Simulation summary

gold (001)/calcium titanate (001) (orthorhombic perovskite structure) interface; r2SCAN+rVV10 with HSE06 band edges; electron barrier height 0.91 eV